Computed values

hexagonal YLaCl6 (space group P-6, no. 174); DFT (r2SCAN); unit cell volume 202.7 Å³; number of formula units Z 1
In4PNSb2 (space group Amm2); DFT (PBEsol); unit cell volume 425.0 Å³; number of atoms in the cell 16; volume per atom 26.56 Å³